DFT results

When CdNa2Se4Si in No. 121 is calculated with N12, the static relative permittivity is 13.6.
We ran r2SCAN and r2SCAN+rVV10 on KF·4H2O in No. 14 and found that its static relative permittivity is 4.2.
We ran r²SCAN on Al4N8Si3 in No. 156 and found that its static relative permittivity is 8.4.
We ran r2SCAN+U and HSE06 on CrO5P in No. 62 and found that its static relative permittivity is 7.1.
When SrPbSO6 in P312 is calculated with LDA, the static relative permittivity is 14.8.
When CdZnS2 in Pmc21 is calculated with r²SCAN, the static relative permittivity is 8.8.
We ran r2SCANh on Hg2Zn3S5 in Imm2 and found that its static relative permittivity is 12.2.
We ran r²SCAN on AlPSi in No. 160 and found that its static relative permittivity is 10.5.